Simulation summary

r²SCAN run on famatinite-type Cu3SbSe4 finished: volume of the conventional unit cell = 362.4 Å³, number of atoms in the cell = 16
PBEsol run on SrHOF in P63mc finished: volume of the conventional unit cell = 105.2 Å³, number of formula units Z = 2
GFN1-xTB (tight binding) run on ordered Sn0.25Ge0.75 in Cm finished: volume of the conventional unit cell = 209.5 Å³, number of atoms in the cell = 8, volume per atom = 26.18 Å³
MACE-MPA-0 (machine-learned potential) run on PbHg2ZnTe4 in R3m finished: volume of the conventional unit cell (hexagonal axes, Z = 3) = 905.5 Å³, volume per atom = 37.73 Å³
WC run on diamond-cubic Ge in Fd-3m finished: volume of the conventional unit cell = 184.1 Å³, number of atoms in the cell = 8, volume per atom = 23.01 Å³
PBEsol run on MgHg5S3Se3 in Pm finished: volume of the conventional unit cell = 320.6 Å³, number of formula units Z = 1
r2SCAN+rVV10 run on Cu2PdCl4 in P4/mcc finished: volume of the conventional unit cell (14 atoms) = 288.7 Å³, volume per atom = 20.62 Å³
MACE-MPA-0 (machine-learned potential) run on LaC8 in P6/mmm finished: volume of the conventional unit cell = 103.1 Å³, number of formula units Z = 1
SevenNet-0 (machine-learned potential) run on MnFe2Hf3Sb6 in P-31m (remark: doubtful: it relaxed to a cell whose proportions differ from the given one's by over 8%) finished: volume of the conventional unit cell = 255.9 Å³, number of formula units Z = 1, volume per atom = 21.33 Å³
PET-OMAD-S (machine-learned potential) run on WMoSe6 in P4mm finished: volume of the conventional unit cell = 256.3 Å³, number of atoms in the cell = 8
r²SCAN run on Li2ZnF4 in C2/m finished: volume of the conventional unit cell = 158.5 Å³, number of atoms in the cell = 14, volume per atom = 11.32 Å³
rigid-ion Morse (force field) run on GeSi3O8 in C2 finished: volume of the conventional unit cell (24 atoms) = 347.6 Å³
PBE run on UAgP in P63/mmc finished: volume of the conventional unit cell (6 atoms) = 120.4 Å³
PET-MAD-S 1.6 (machine-learned potential) run on Sn5S2Se3 in I4/mmm finished: volume of the conventional unit cell = 527.2 Å³, number of formula units Z = 2, volume per atom = 26.36 Å³
r2SCAN+rVV10 run on CsNaAgAs in P21/m finished: volume of the conventional unit cell (Z = 2) = 252.3 Å³
PBEsol run on Ti3VSi4 in Pm finished: volume of the conventional unit cell = 113.1 Å³, number of formula units Z = 1